{"formula": "tetragonal Fe5Ti4Sc", "sg": "P4/mmm", "xc": "r2SCAN", "rigidity modulus [GPa]": 104, "Young's modulus (Y) [GPa]": 263, "Poisson's ratio": 0.27, "mass per unit volume [g/cm^3]": 6.55, "bulk modulus −V(∂P/∂V) [GPa]": 188, "universal elastic anisotropy index": 0.42}
{"formula": "trigonal TiAsS2", "sg": "P-3m1", "xc": "r2SCAN", "rigidity modulus [GPa]": 20, "Young's modulus (Y) [GPa]": 49}
{"formula": "kesterite ZnCu2SiSe4", "xc": "r2SCAN+rVV10", "rigidity modulus [GPa]": 31.6, "Young's modulus (Y) [GPa]": 83}
{"formula": "cubic perovskite NbSrO3", "sg": "Pm-3m", "xc": "r2SCAN", "rigidity modulus [GPa]": 90, "Young's modulus (Y) [GPa]": 234}
{"formula": "tetragonal Sn4InV", "sg": "P4/mcc", "xc": "r2SCAN", "rigidity modulus [GPa]": 23.6, "Young's modulus (Y) [GPa]": 60.7, "Poisson's ratio": 0.29, "mass per unit volume [g/cm^3]": 7.29, "bulk modulus −V(∂P/∂V) [GPa]": 47.3}
{"formula": "hexagonal V3Tl5Cl12", "sg": "P-62m", "xc": "r2SCAN+U+rVV10", "rigidity modulus [GPa]": 10.1, "Young's modulus (Y) [GPa]": 27.1, "Poisson's ratio": 0.34, "mass per unit volume [g/cm^3]": 5.01, "bulk modulus −V(∂P/∂V) [GPa]": 28.8, "universal elastic anisotropy index": 1.4}
{"formula": "Sc2InIrO8", "sg": "Cmmm", "xc": "r2SCAN", "rigidity modulus [GPa]": 68.3, "Young's modulus (Y) [GPa]": 182, "Poisson's ratio": 0.33, "mass per unit volume [g/cm^3]": 6.02, "bulk modulus −V(∂P/∂V) [GPa]": 175, "universal elastic anisotropy index": 2.4}
{"formula": "tetragonal BeMgSe2", "sg": "I-42d", "xc": "r2SCAN", "rigidity modulus [GPa]": 30, "Young's modulus (Y) [GPa]": 78}
{"formula": "tetragonal Nb4RuLaBa2O15", "sg": "P4/mbm", "xc": "r2SCAN", "rigidity modulus [GPa]": 87, "Young's modulus (Y) [GPa]": 223}
{"formula": "TaNb10", "sg": "C2/m", "xc": "r2SCAN", "rigidity modulus [GPa]": 27.7, "Young's modulus (Y) [GPa]": 79.1, "Poisson's ratio": 0.43, "mass per unit volume [g/cm^3]": 9.30, "bulk modulus −V(∂P/∂V) [GPa]": 177, "universal elastic anisotropy index": 2.4}
{"formula": "monoclinic CoMnB2", "sg": "P21/m", "xc": "r2SCAN", "rigidity modulus [GPa]": 156, "Young's modulus (Y) [GPa]": 390, "Poisson's ratio": 0.25, "mass per unit volume [g/cm^3]": 7.01, "bulk modulus −V(∂P/∂V) [GPa]": 258, "universal elastic anisotropy index": 0.38}
{"formula": "orthorhombic PoO2", "sg": "Pbca", "xc": "r2SCAN", "rigidity modulus [GPa]": 43, "Young's modulus (Y) [GPa]": 108}
{"formula": "tetragonal Hg2CuPtPd2", "sg": "P4mm", "xc": "r2SCAN", "rigidity modulus [GPa]": 45, "Young's modulus (Y) [GPa]": 122}
{"formula": "orthorhombic ordered Mg0.75Cd0.25O", "sg": "Pmn21", "xc": "r2SCAN", "rigidity modulus [GPa]": 41.4, "Young's modulus (Y) [GPa]": 112, "Poisson's ratio": 0.35, "mass per unit volume [g/cm^3]": 4.04, "bulk modulus −V(∂P/∂V) [GPa]": 120, "universal elastic anisotropy index": 0.04}
{"formula": "BaFe2(P2O7)2", "sg": "C2/c", "xc": "r2SCAN+U", "rigidity modulus [GPa]": 47.6, "Young's modulus (Y) [GPa]": 114, "Poisson's ratio": 0.20, "mass per unit volume [g/cm^3]": 3.76, "bulk modulus −V(∂P/∂V) [GPa]": 60.6, "universal elastic anisotropy index": 0.90}
{"formula": "cubic IrSc2", "sg": "Fd-3m", "xc": "r2SCAN", "rigidity modulus [GPa]": 28.4, "Young's modulus (Y) [GPa]": 79.2, "Poisson's ratio": 0.39, "mass per unit volume [g/cm^3]": 8.11, "bulk modulus −V(∂P/∂V) [GPa]": 123, "universal elastic anisotropy index": 1.9}
{"formula": "monoclinic TiMg3BaN4", "sg": "Cm", "xc": "r2SCAN", "rigidity modulus [GPa]": 70.0, "Young's modulus (Y) [GPa]": 174, "Poisson's ratio": 0.24, "mass per unit volume [g/cm^3]": 4.16, "bulk modulus −V(∂P/∂V) [GPa]": 112, "universal elastic anisotropy index": 0.17}
{"formula": "monoclinic Pt6RhRu", "sg": "C2/m", "xc": "r2SCAN", "rigidity modulus [GPa]": 94.5, "Young's modulus (Y) [GPa]": 253, "Poisson's ratio": 0.34, "mass per unit volume [g/cm^3]": 19.1, "bulk modulus −V(∂P/∂V) [GPa]": 258, "universal elastic anisotropy index": 0.31}
{"formula": "tetragonal AlCuGeS4", "sg": "I-4", "xc": "r2SCAN", "rigidity modulus [GPa]": 30.4, "Young's modulus (Y) [GPa]": 76.1, "Poisson's ratio": 0.25, "mass per unit volume [g/cm^3]": 3.39, "bulk modulus −V(∂P/∂V) [GPa]": 50.3, "universal elastic anisotropy index": 1.1, "experiment": "AlCuGeS4 (tetragonal): density 3.35 g/cm³ (directly measured density)"}
{"formula": "orthorhombic ordered CdSe0.25S0.75", "sg": "Pmn21", "xc": "r2SCAN+rVV10", "rigidity modulus [GPa]": 15, "Young's modulus (Y) [GPa]": 42}
{"formula": "rhombohedral Sn2AgTeS3", "sg": "R-3m", "xc": "r2SCAN+rVV10", "rigidity modulus [GPa]": 16.8, "Young's modulus (Y) [GPa]": 45.2, "Poisson's ratio": 0.35, "mass per unit volume [g/cm^3]": 5.25, "bulk modulus −V(∂P/∂V) [GPa]": 44.4, "universal elastic anisotropy index": 2.1}
{"formula": "orthorhombic CdRbCsSiSe4", "sg": "I222", "xc": "r2SCAN+rVV10", "rigidity modulus [GPa]": 12, "Young's modulus (Y) [GPa]": 31}
{"formula": "Mg2NiSbO6", "sg": "P21/m", "xc": "r2SCAN+U", "rigidity modulus [GPa]": 77.5, "Young's modulus (Y) [GPa]": 201, "Poisson's ratio": 0.30, "mass per unit volume [g/cm^3]": 5.34, "bulk modulus −V(∂P/∂V) [GPa]": 160, "universal elastic anisotropy index": 0.47}
{"formula": "C8H12I2", "sg": "C2/c", "xc": "r2SCAN+rVV10", "rigidity modulus [GPa]": 4.7, "Young's modulus (Y) [GPa]": 12.1, "Poisson's ratio": 0.27, "mass per unit volume [g/cm^3]": 2.36, "bulk modulus −V(∂P/∂V) [GPa]": 8.7, "universal elastic anisotropy index": 1.7}